| formula | space group | theory | elastic constant (C11) [GPa] | elastic constant (C12) [GPa] | elastic constant (C13) [GPa] | elastic constant (C33) [GPa] | elastic constant (C44) [GPa] | elastic constant (C66) [GPa] |
|---|---|---|---|---|---|---|---|---|
| Mg2NiF6 | No. 136 | r2SCAN+U | 144 | 102 | 75.2 | 210 | 52.4 | 102 |